Simulation summary

## Cs2MgI2Cl2 (I4/mmm), -1.5% uniaxial strain along [100]
r2SCAN results
lowest zone-center optical phonon frequency (negative if imaginary): 14.70 cm⁻¹
average electronic part of the relative permittivity: 2.995
static refractive index n(0) averaged over directions: 1.731

## Ag6 Ga8 Zn1 (R3̄)
r2SCAN results
resistivity–mean free path product along the worst axis: 18.7 ×10⁻¹⁶ Ω m²

## MoS₂/MoO₃ heterobilayer
r2SCAN+rVV10 with HSE06 band edges results
remark: unreliable, as it has next to no gap
band offset CBM(MoS₂) − CBM(MoO₃): 1.50 eV

## Al2 Se1 Te1 (P6̄m2)
G₀W₀@r2SCAN (with r2SCAN's spin-orbit coupling added) results
calculated direct QP gap (G₀W₀+SOC): 2.39 eV
calculated Eg,dir − Eg (G0W0+SOC): 0.40 eV

## C1 Ge2 N4 (Pbca)
r2SCAN results
magnetic moment per atom: 0.00 Bohr magnetons per atom

## VPd5Zn (P4/mmm)
PET-OMat-S (machine-learned potential) results
Hill shear modulus: 57.92 GPa
Young's modulus (Voigt–Reuss–Hill average): 152.0 GPa
elastic stiffness coefficient c11: 208.9 GPa
elastic stiffness coefficient c12: 100.9 GPa
elastic stiffness coefficient c13: 113.4 GPa
elastic stiffness coefficient c33: 152.0 GPa

## ferroelectric LiNbO3 (R3c), O 1s core level
HSE06 results
binding energy relative to the valence band maximum: 526.08 eV

## Au1 Mg4 Rh1 (Cmmm)
SCAN results
formation energy per atom: -0.54 eV per atom

## MoRu5Al4 (P4/mmm)
r2SCAN results
formation energy per atom: -0.59 eV per atom

## CuAl2O4 (P-42m)
PBEsol+D3 results
magnetic moment per atom: 0.14 Bohr magnetons per atom

## Ge2 Pd1 Sn3 Y3 (P6̄2m)
r2SCAN results
principal EFG component Vzz at the Y site: -1.86 ×10²¹ V/m²
ηQ(Y): 0.63
principal EFG component Vzz at the Pd site: -4.07 ×10²¹ V/m²
ηQ(Pd): 0.00
magnitude of e²qQ/h at the Pd site: 65.0 MHz
highest Pd NQR frequency: 19.5 MHz

## Cu2 In2 Mg1 S5 (Cm), (201̄) surface plane
r2SCAN results
surface energy per unit area: 0.60 J/m2

## Al1 Au1 C2 Ta4 (P6̄m2)
r2SCAN results
principal EFG component Vzz at the Al site: -4.44 ×10²¹ V/m²
ηQ(Al): 0.00
magnitude of e²qQ/h at the Al site: 15.7 MHz
highest Al NQR frequency: 4.72 MHz
principal EFG component Vzz at the C site: 0.11 ×10²¹ V/m²
ηQ(C): 0.00

## Ag1 Na2 Nb1 O4 (I4̄2m)
MACE-MPA-0 (machine-learned potential) results
remark: without LO-TO splitting
highest Γ-point phonon frequency: 755 cm⁻¹

## paramontroseite VO2 (Pnma)
r2SCAN+U results
remark: without LO-TO splitting
highest Γ-point phonon frequency: 818 cm⁻¹
experiment: VO2 (low-temperature phase, P21/c): highest zone-centre phonon 710 cm⁻¹ (infrared-active, E perpendicular to a_m, infrared spectroscopy)

## Ce3 Li1 Rb4 Te8 (R3̄m)
r2SCAN+rVV10 results
DOS at the Fermi level (SOC included): 0.70 per eV per atom

## LaPdAgSn2 (I-4m2)
r2SCAN results
DOS at the Fermi level (SOC included): 0.38 per eV per atom

## Ce1 In5 Ir1 (P4/mmm)
r2SCAN results
11 component of the elastic stiffness tensor in Voigt notation: 150 GPa
12 component of the elastic stiffness tensor in Voigt notation: 36.7 GPa
13 component of the elastic stiffness tensor in Voigt notation: 50.0 GPa
33 component of the elastic stiffness tensor in Voigt notation: 133 GPa
44 component of the elastic stiffness tensor in Voigt notation: 46.9 GPa
66 component of the elastic stiffness tensor in Voigt notation: 39.3 GPa
experiment: C11 153.1 GPa (tetragonal, single crystal, 295 K, resonant ultrasound), C12 41.3 GPa (tetragonal, single crystal, 295 K, resonant ultrasound), C13 53.1 GPa (tetragonal, single crystal, 295 K, resonant ultrasound), C33 138.8 GPa (tetragonal, single crystal, 295 K, resonant ultrasound), C44 46.2 GPa (tetragonal, single crystal, 295 K, resonant ultrasound), C66 42 GPa (tetragonal, single crystal, 295 K, resonant ultrasound)

## CuAlCl4 (P-42c), (101) surface
r2SCAN+rVV10 results
surface energy per unit area: 0.20 J/m2

## Sn₂Se₃ (tin sesquiselenide) (P3̄m1)
PBEsol + spin-orbit coupling results
energy below which phonons contribute half of the electrical resistivity at 77 K: 8.0 meV

## Ge1 Sb3 Zr5 (P6₃/mcm), (101̄0) surface plane, Sb-terminated, with Zr beneath
r2SCAN results
displacement of surface antimony atoms away from the middle of the slab: 0.09 Å

## alpha-SnF2 (C2/c)
r2SCAN results
m*h (7° off [101]): 0.73 mₑ
hole effective mass along the b axis: 1.2 mₑ
m*h (9° off [101̄]): 4.5 mₑ

## Hf3 O8 Sn1 (P2), Hf interstitial (Hfᵢ)
DD-RSH-CAM results
ε(4+/2+) − Ev: 3.76 eV
Ec − ε(4+/2+): 3.04 eV

## Hf2 N2 O1 (P1), Hf interstitial (Hfᵢ), at the chemical potential limit most favorable to the defect
r2SCAN with HSE06 band edges results
remark: further charges may be stable
formation energy at the VBM for charge state +4: -2.00 eV
formation energy at the VBM for charge state +3: -0.34 eV
formation energy at the VBM for charge state +2: 1.59 eV
formation energy at the VBM for charge state +1: 4.22 eV
formation energy at the VBM for charge state 0: 6.97 eV
formation energy at the VBM for charge state -1: 10.05 eV